Compound	Space group	Method	Result
Rb3PuBr7	Cm	r2SCAN+rVV10	cell volume V (22 atoms) 844.6 Å³
tetragonal copper magnesium tin selenide	I-42m, No. 121	r2SCAN	unit cell volume 384.2 Å³; number of formula units Z 2
tetragonal bismuth oxytelluride	I4/mmm, No. 139	r2SCAN	volume of the conventional unit cell 203.9 Å³; number of formula units Z 2; volume per atom 20.39 Å³
cassiterite (tin dioxide)	-	MACE-MPA-0 (machine-learned potential)	cell volume 75.20 Å³; number of atoms in the cell 6
monoclinic RhSiS	P2_1/c, No. 14	r2SCAN	conventional cell volume 187.0 Å³; number of formula units Z 4
tetragonal ZnZr2	I4/mmm, No. 139	PET-MAD-S 1.6 (machine-learned potential)	volume of the unit cell 122.2 Å³; number of atoms in the cell 6
monoclinic CdCu2SiS3Te	Cm, No. 8	PET-MAD-S 1.6 (machine-learned potential)	conventional cell volume 337.1 Å³; number of formula units Z 2
monoclinic CdK2Cl4	C2/m, No. 12	HSE06	volume of the unit cell 398.9 Å³; number of formula units Z 2
LiHfIrGe	F-43m	PBEsol	cell volume 238.1 Å³; number of atoms in the cell 16
orthorhombic ordered AgTiSi0.5Ge0.5	Pmn2_1, No. 31	PBEsol	volume of the conventional unit cell (12 atoms) 189.8 Å³
YAlN2	R-3m	PET-MAD-S 1.6+D3(BJ) (machine-learned potential)	cell volume (hexagonal axes, 12 atoms) 135.0 Å³
orthorhombic W3PbO9	Amm2, No. 38	r2SCAN	conventional cell volume (Z = 2) 367.9 Å³